First-principles data

formula	space group	system	functional	result	experiment
La2Ir3AgSb4	P-4m2	-	r2SCAN	energy above hull 58 meV/atom; cohesive energy 4.94 eV/atom; states at Fermi level 0.43 per eV per atom; unenhanced Sommerfeld coefficient 10.2 mJ/(mol K²); density 10.67 g/cm³; formation energy with spin-orbit coupling -0.703 eV/atom	-
PdAu2Ga6	Immm	-	r2SCAN	energy above hull 0.0 meV/atom; cohesive energy 3.41 eV/atom; states at Fermi level 0.36 per eV per atom; unenhanced Sommerfeld coefficient 7.56 mJ/(mol K²); density 9.23 g/cm³; formation energy with spin-orbit coupling -0.323 eV/atom	-
IrPd2Pt9	P4/mmm	-	r2SCAN	energy above hull 28 meV/atom; cohesive energy 5.53 eV/atom; states at Fermi level 1.75 per eV per atom; unenhanced Sommerfeld coefficient 49.6 mJ/(mol K²); density 19.79 g/cm³; formation energy with spin-orbit coupling 0.001 eV/atom	-
Ta4CoP	I422	-	r2SCAN	energy above hull 0.0 meV/atom; cohesive energy 7.24 eV/atom; states at Fermi level 0.32 per eV per atom; unenhanced Sommerfeld coefficient 4.50 mJ/(mol K²); density 14.67 g/cm³; formation energy with spin-orbit coupling -0.595 eV/atom	-
ZnAlSbTe	R3m	-	r2SCAN+rVV10	isochoric heat capacity (50 K) 36.4 J/(mol K); isochoric heat capacity (100 K) 64.4 J/(mol K); isochoric heat capacity (200 K) 86.8 J/(mol K); isochoric heat capacity (298 K) 93.2 J/(mol K); isochoric heat capacity (600 K) 98.0 J/(mol K); isochoric heat capacity (1000 K) 99.2 J/(mol K)	-
LaFeGa3	I4mm	-	PBEsol+DMFT	electronic heat capacity coefficient γ 39.030 mJ/(mol K²)	-
ScPdAl	P-62m	-	r2SCAN	energy above hull 16 meV/atom; cohesive energy 4.78 eV/atom; states at Fermi level 0.69 per eV per atom; unenhanced Sommerfeld coefficient 4.92 mJ/(mol K²); density 5.65 g/cm³	-
WNi6Cu	P4/mmm	-	r2SCAN	energy above hull 12 meV/atom; cohesive energy 5.00 eV/atom; states at Fermi level 0.60 per eV per atom; unenhanced Sommerfeld coefficient 11.28 mJ/(mol K²); density 11.19 g/cm³; formation energy with spin-orbit coupling -0.024 eV/atom	-
Ti3Sn	Cmcm	-	r2SCAN	energy above hull 5 meV/atom; cohesive energy 4.67 eV/atom; states at Fermi level 0.71 per eV per atom; unenhanced Sommerfeld coefficient 6.72 mJ/(mol K²); density 6.03 g/cm³; formation energy with spin-orbit coupling -0.338 eV/atom	Ti3Sn (P63/mmc): density 6 g/cm³
MgZr3O	Cmcm	-	r2SCAN, quasi-harmonic to first order, at constant pressure, with the electrons' part, if any	heat capacity at constant pressure at 300 K by r2SCAN 115.0 J/(mol K)	-
LaRuIrAsSi	P4mm	SL with (m, n) = (1, 1)	PBEsol+DMFT	electronic heat capacity coefficient γ 4.020 mJ/(mol K²)	-
YPt7Ge2	I4/mmm	-	r2SCAN	energy above hull 10 meV/atom; cohesive energy 5.87 eV/atom; states at Fermi level 0.28 per eV per atom; unenhanced Sommerfeld coefficient 6.5 mJ/(mol K²); density 15.78 g/cm³; formation energy with spin-orbit coupling -0.658 eV/atom	-
Y3Mg3PdSi2	P-62m	-	r2SCAN	energy above hull 0.0 meV/atom; cohesive energy 4.16 eV/atom; states at Fermi level 0.32 per eV per atom; unenhanced Sommerfeld coefficient 6.75 mJ/(mol K²); density 4.31 g/cm³	-
W2Ru	P-3m1	at the lattice parameters of V2Ru	PBEsol+DMFT	electronic heat capacity coefficient γ 7.110 mJ/(mol K²)	-
ZnSnP2	P-4m2	-	r2SCAN	vibrational entropy (50 K) 12.4 J/(mol K); vibrational entropy (100 K) 37.6 J/(mol K); vibrational entropy (200 K) 82.8 J/(mol K); vibrational entropy (298 K) 116.4 J/(mol K); vibrational entropy (600 K) 182.4 J/(mol K); vibrational entropy (1000 K) 232.4 J/(mol K)	ZnSnP2 (I-42d): standard entropy 138.6 J/(mol K)
Nb4MoRh5	Pmmm	-	r2SCAN	energy above hull 44 meV/atom; cohesive energy 6.26 eV/atom; states at Fermi level 0.81 per eV per atom; unenhanced Sommerfeld coefficient 19.0 mJ/(mol K²); density 10.59 g/cm³	-
BiSc(BO3)2	R-3	-	r2SCAN	isochoric heat capacity (50 K) 29 J/(mol K); isochoric heat capacity (100 K) 72 J/(mol K); isochoric heat capacity (200 K) 130 J/(mol K); isochoric heat capacity (298 K) 163 J/(mol K); isochoric heat capacity (600 K) 214 J/(mol K); isochoric heat capacity (1000 K) 234 J/(mol K)	-
Mg3In2Ga	Cmmm	-	r2SCAN	energy above hull 26 meV/atom; cohesive energy 2.25 eV/atom; states at Fermi level 0.37 per eV per atom; unenhanced Sommerfeld coefficient 5.28 mJ/(mol K²); density 4.83 g/cm³	-
Ta2PtSe6	C2/m	-	r2SCAN+rVV10	energy above hull 66 meV/atom; cohesive energy 5.05 eV/atom; states at Fermi level 0.31 per eV per atom; unenhanced Sommerfeld coefficient 6.48 mJ/(mol K²); density 8.49 g/cm³; formation energy with spin-orbit coupling -0.712 eV/atom	-
SrZrNbIr2	I-4m2	-	r2SCAN	energy above hull 14 meV/atom; cohesive energy 6.25 eV/atom; states at Fermi level 0.55 per eV per atom; unenhanced Sommerfeld coefficient 6.50 mJ/(mol K²); density 9.86 g/cm³; formation energy with spin-orbit coupling -0.621 eV/atom	-
Zr6CoIn2	P-62m	-	PBEsol+DMFT at 600 K with a fixed double counting	magnetic ions' share of the states at the poorer edge of the gap by DMFT, taken as 0 if there is no gap or a wide band sets it 0.00 %; electronic heat capacity coefficient by DMFT 35.1 mJ/(mol K²)	-
La2CoAuC	P4/mmm	-	PBEsol+DMFT	electronic heat capacity coefficient γ 7.240 mJ/(mol K²)	-
YSc3Hf	Pmma	-	r2SCAN	energy above hull 108 meV/atom; cohesive energy 4.41 eV/atom; states at Fermi level 1.23 per eV per atom; unenhanced Sommerfeld coefficient 14.55 mJ/(mol K²); density 5.29 g/cm³; formation energy with spin-orbit coupling 0.105 eV/atom	-
NbCoSi2	P4/nmm	-	PBEsol+DMFT	electronic heat capacity coefficient γ 5.004 mJ/(mol K²)	-
Ga2Te2S	Cc	-	r2SCAN+rVV10	isochoric heat capacity (50 K) 48.0 J/(mol K); isochoric heat capacity (100 K) 84.0 J/(mol K); isochoric heat capacity (200 K) 109.5 J/(mol K); isochoric heat capacity (298 K) 117.0 J/(mol K); isochoric heat capacity (600 K) 122.5 J/(mol K); isochoric heat capacity (1000 K) 124.0 J/(mol K)	-
YCuIn5	P4/mmm	-	r2SCAN	energy above hull 35 meV/atom; cohesive energy 3.16 eV/atom; states at Fermi level 0.35 per eV per atom; unenhanced Sommerfeld coefficient 5.81 mJ/(mol K²); density 7.45 g/cm³	-
Sc5TiIr6	Immm	-	r2SCAN	energy above hull 24 meV/atom; cohesive energy 6.70 eV/atom; states at Fermi level 0.59 per eV per atom; unenhanced Sommerfeld coefficient 16.6 mJ/(mol K²); density 12.08 g/cm³; formation energy with spin-orbit coupling -1.053 eV/atom	-
K-dawsonite (KAl(CO3)(OH)2)	-	-	r2SCAN	vibrational entropy (50 K) 11 J/(mol K); vibrational entropy (100 K) 39 J/(mol K); vibrational entropy (200 K) 95 J/(mol K); vibrational entropy (298 K) 144 J/(mol K); vibrational entropy (600 K) 263 J/(mol K); vibrational entropy (1000 K) 369 J/(mol K)	-
ScHf2AlC	P4/mmm	-	r2SCAN	energy above hull 77 meV/atom; cohesive energy 6.20 eV/atom; states at Fermi level 0.41 per eV per atom; unenhanced Sommerfeld coefficient 4.80 mJ/(mol K²); density 8.29 g/cm³; formation energy with spin-orbit coupling -0.610 eV/atom	-
(110) CaRhN surface	P4/mmm	film 5.0 angstroms in thickness	PBEsol+DMFT	electronic heat capacity coefficient γ 4.134 mJ/(mol K²)	-
La2Pd4Ga3Sb	P-4m2	-	r2SCAN	energy above hull 83 meV/atom; cohesive energy 4.41 eV/atom; states at Fermi level 0.59 per eV per atom; unenhanced Sommerfeld coefficient 13.9 mJ/(mol K²); density 8.40 g/cm³; formation energy with spin-orbit coupling -0.877 eV/atom	-
LiLaYAuO6	P21	element: Au	r2SCAN, harmonic, at constant volume	harmonic heat capacity at 298 K by r2SCAN 197 J/(mol K)	-